With PET-OMAD-S (machine-learned potential), we obtain for GaAlSb2 (R3m) a Voigt–Reuss–Hill shear modulus of 27.72 GPa, an isotropic Young's modulus in the Voigt–Reuss–Hill (VRH) scheme of 69.73 GPa, an elastic modulus C11 of 90.13 GPa, an elastic modulus C12 of 29.50 GPa, an elastic modulus C13 of 23.82 GPa and an elastic modulus C33 of 97.52 GPa. Calculations on Ba₂AlRuO₆ (Fm-3m, cubic) with r²SCAN yield a volumetric mass density of 6.73 g/cc and a formation energy with respect to competing phases of 9 meV per atom. With r²SCAN+rVV10, we obtain for KCl₃ (C2/m, monoclinic) an enthalpy of formation of -1.23 eV/atom. Calculations on neutral V_{B} in CaAlB₃O₇ (Cmme, orthorhombic) (B-rich) with r²SCAN yield an E_f of 10.04 eV. With r²SCAN, we obtain for Mg₂Ga (P-62m, hexagonal) an energy width of the hyperbolic regime of 0.00 eV, a chroma C* of 2, a CIELAB L* of 90, a CIELAB a* of 0.00, a b* (yellowness/blueness) of -2 and a minimum plasma frequency over polarization directions of 3.88 eV. With DFT-LDA, we obtain for α-MoCl₃ a highest spin magnetic moment among all atomic sites of 1.162 μB. With vdW-DF3-opt2, we obtain for SO4Cl2 (C2) a volumetric mass density of 2.12 g/cc and a formation energy with respect to competing phases of 95 meV per atom. Calculations on EuTh(BO3)2 (R-3) with r²SCAN yield a volume of 13.8 Å^3/atom. With HSE, we obtain for CsMgHF₂ (P4/mmm, tetragonal) a calculated energy band gap of 6.06 eV. Calculations on ThTi₂N₄ (Pbcm, orthorhombic) with r²SCAN yield a volume of 11.9 Å^3/atom. With PET-MAD-S 1.6 (machine-learned potential), we obtain for In₃AlP₄ (Cm, monoclinic) a volume of 24.3 Å^3/atom. Calculations on ScInB₂N₄ (P3m1, trigonal) (1 + 1 superlattice) with GGA-PBE yield an electron effective mass of 0.39 mₑ. With DD-r²SCANH with spin-orbit coupling, we obtain for BaSrNH (R-3m, rhombohedral) an offset of the lowest direct gap above the band gap computed with DD-r²SCANH of 0.03 eV. Calculations on Nb₄Os₂B₃ (Pmma, orthorhombic) with r²SCAN yield a total magnetic moment per atom of 0.00 μB per atom. With r²SCAN, we obtain for LiMnS₂ (P2₁/c, monoclinic) a volume of 16.2 Å^3/atom. With r²SCAN+rVV10, we obtain for LiSrNi₂N₂ (Amm2, orthorhombic) a largest principal plasma frequency of 8.60 eV and a plasma frequency anisotropy (ωp,max − ωp,min) of 7.52 eV.